{"formula": "AgTiTeO6", "sg": "C2/c", "case": "at 600 K", "xc": "r2SCAN", "κ_L,a [W m-1 K-1]": 4.0, "κ_lat (b axis) [W m-1 K-1]": 3.5, "phonon thermal conductivity parallel to c [W m-1 K-1]": 1.9}
{"formula": "CaMn2Bi2", "sg": "P-3m1, trigonal", "case": "for T = 300 K", "xc": "r²SCAN+rVV10", "κ_L,a [W m-1 K-1]": 4.7, "κ_lat (b axis) [W m-1 K-1]": 4.7, "phonon thermal conductivity parallel to c [W m-1 K-1]": 4.5}
{"formula": "NiCr2O4", "sg": "Ima2, orthorhombic", "case": "for T = 600 K", "xc": "r²SCAN+U", "κ_L,a [W m-1 K-1]": 6.7, "κ_lat (b axis) [W m-1 K-1]": 6.0, "phonon thermal conductivity parallel to c [W m-1 K-1]": 8.7}
{"formula": "Mg3ZnTe4", "sg": "P-43m, cubic", "case": "for T = 300 K", "xc": "r²SCAN+rVV10", "κ_lat [W m-1 K-1]": 11, "phonon thermal conductivity of the isotopically pure crystal [W m-1 K-1]": 11, "phonon thermal conductivity κ_ph in grains of size 100 nm [W m-1 K-1]": 4.7, "thermal diffusivity due to phonons [mm²/s]": 9.0, "C_V [MJ/(m³ K)]": 1.22, "mode-heat-capacity-weighted average anharmonic linewidth as a percentage of frequency": 0.99}
{"formula": "LaSeF", "sg": "P63/mmc, hexagonal", "case": "for T = 300 K", "xc": "r2SCAN", "κ_L,a [W m-1 K-1]": 5.3, "κ_lat (b axis) [W m-1 K-1]": 5.3, "phonon thermal conductivity parallel to c [W m-1 K-1]": 4.9}
{"formula": "Sc3O2F5", "sg": "Pnma, orthorhombic", "case": "for T = 600 K", "xc": "r2SCAN", "κ_lat [W m-1 K-1]": 2.7, "phonon thermal conductivity of the isotopically pure crystal [W m-1 K-1]": 2.7, "phonon thermal conductivity κ_ph in grains of size 100 nm [W m-1 K-1]": 2.6, "thermal diffusivity due to phonons [mm²/s]": 0.75, "C_V [MJ/(m³ K)]": 3.64, "mode-heat-capacity-weighted average anharmonic linewidth as a percentage of frequency": 5.1}
{"formula": "AgCd2AlTe4", "sg": "I-42m, tetragonal", "case": "for T = 300 K", "xc": "r²SCAN+rVV10", "κ_lat [W m-1 K-1]": 2.1, "phonon thermal conductivity of the isotopically pure crystal [W m-1 K-1]": 2.1, "phonon thermal conductivity κ_ph in grains of size 100 nm [W m-1 K-1]": 1.1, "thermal diffusivity due to phonons [mm²/s]": 1.7, "C_V [MJ/(m³ K)]": 1.23, "mode-heat-capacity-weighted average anharmonic linewidth as a percentage of frequency": 2.7}
{"formula": "moganite (SiO2)", "case": "for T = 600 K", "xc": "r2SCAN", "κ_L,a [W m-1 K-1]": 3.9, "κ_lat (b axis) [W m-1 K-1]": 2.2, "phonon thermal conductivity parallel to c [W m-1 K-1]": 3.7}